DFT results

VRuRh5Ir in Immm by r2SCAN meta-GGA -> bandwidth of hyperbolic dispersion 0.00 eV, chroma in the L*a*b* color space 0.0, L* 90, CIELAB a* 0.00, b* color value (+ yellow, − blue) 0.0, minimum plasma energy over polarizations 7.03 eV
TmMgGa in P-62m by r2SCAN meta-GGA -> bandwidth of hyperbolic dispersion 0.00 eV, chroma in the L*a*b* color space 2, L* 83, CIELAB a* -1, b* color value (+ yellow, − blue) 2, minimum plasma energy over polarizations 1.49 eV
Hg4Te2SeS in I-42m by r2SCAN+rVV10 -> bandwidth of hyperbolic dispersion 0.00 eV, chroma in the L*a*b* color space 2, L* 64, CIELAB a* 1, b* color value (+ yellow, − blue) 2, total solar absorptance of a smooth, flat surface 68 %
Fe5Al4Si in P4/mmm by r2SCAN meta-GGA -> bandwidth of hyperbolic dispersion 0.00 eV, chroma in the L*a*b* color space 5, L* 75, CIELAB a* 0.00, b* color value (+ yellow, − blue) 5.2, minimum plasma energy over polarizations 2.51 eV
Ho5Pt2Bi in I4/mcm by r2SCAN+rVV10 -> bandwidth of hyperbolic dispersion 0.00 eV, chroma in the L*a*b* color space 10, L* 73, CIELAB a* 6, b* color value (+ yellow, − blue) 8, minimum plasma energy over polarizations 2.01 eV
Na4SrPd in Cmcm by r2SCAN meta-GGA -> bandwidth of hyperbolic dispersion 0.00 eV, chroma in the L*a*b* color space 11, L* 87, CIELAB a* 0.00, b* color value (+ yellow, − blue) 11, minimum plasma energy over polarizations 3.69 eV
Zr8N5 in P-4m2 by r2SCAN meta-GGA -> bandwidth of hyperbolic dispersion 0.00 eV, chroma in the L*a*b* color space 5, L* 78, CIELAB a* -1, b* color value (+ yellow, − blue) 5, minimum plasma energy over polarizations 2.81 eV
MgCu4Sn in F-43m by r2SCAN meta-GGA -> bandwidth of hyperbolic dispersion 0.00 eV, chroma in the L*a*b* color space 5, L* 89, CIELAB a* -1, b* color value (+ yellow, − blue) 5, minimum plasma energy over polarizations 4.27 eV